Computed values

MPB, on r2SCAN with the gap of HSE06 predicts that InTe (R3m, No. 160) has a minimum center-to-center spacing of two waveguides at a wavelength of 1550 nm of 1125 nm.